BLYP predicts that Co1 P2 (space group P2₁/c) has a unit cell volume of 167.6 Å³ and a number of atoms in the cell of 12.
DFT-PBEsol gives Cr5Co (space group Cmmm) (remark: doubtful) a unit cell volume (12 atoms) of 133.6 Å³ and a volume per atom of 11.13 Å³.
SevenNet-0 (machine-learned potential) predicts that La1 Si1 Zn3 (space group Fmm2) has a unit cell volume (Z = 4) of 380.8 Å³.
r2SCAN+U gives Sr8Mn8O21 (space group P2/m) a unit cell volume (37 atoms) of 453.2 Å³ and a volume per atom of 12.25 Å³.
r2SCAN+SOC gives C4 V3 W1 (space group Pmm2) a unit cell volume of 76.21 Å³ and a number of formula units Z of 1.
SevenNet-l3i5 (machine-learned potential) predicts that C1 Y1 (space group F4̄3m) has a unit cell volume (8 atoms) of 163.0 Å³.
DFT-r2SCAN predicts that Cu2 La1 O6 Sr1 (space group R32) has a unit cell volume (hexagonal axes, 30 atoms) of 337.5 Å³.
MACE-MPA-0 (machine-learned potential) gives Mg2TeSe5 (space group C2/c) a unit cell volume of 846.4 Å³ and a number of formula units Z of 4.
DFT-HSE06 gives SnPd2Cu (space group Fm-3m) a unit cell volume of 247.2 Å³ and a number of formula units Z of 4.
DFT-r2SCAN predicts that Cl4 I1 Tl1 (space group Fddd) has a unit cell volume (48 atoms) of 1589 Å³ and a volume per atom of 33.11 Å³.
r2SCAN+rVV10 predicts that B2 Be1 C2 (space group Pmmn) has a unit cell volume of 155.0 Å³, a number of formula units Z of 4 and a volume per atom of 7.750 Å³.
SevenNet-l3i5 (machine-learned potential) predicts that ZrTi3O8 (space group Cm) has a unit cell volume of 301.3 Å³ and a number of formula units Z of 2.
DFT-r2SCAN predicts that Hf1 N4 Y1 Zr2 (space group R3m) has a unit cell volume (hexagonal axes) of 299.0 Å³ and a number of atoms in the cell of 24.
r2SCAN+rVV10 predicts that C₉H₈ClCoN₃O₃ (space group Cc) has a unit cell volume (100 atoms) of 1088 Å³ and a volume per atom of 10.88 Å³.
MACE-MPA-0 (machine-learned potential) gives B1 Fe1 Pd1 (space group Ima2) a unit cell volume of 127.2 Å³ and a number of atoms in the cell of 12.
OFR2 predicts that Bi1 In1 Nb6 (space group Pm3̄) has a unit cell volume (8 atoms) of 148.9 Å³.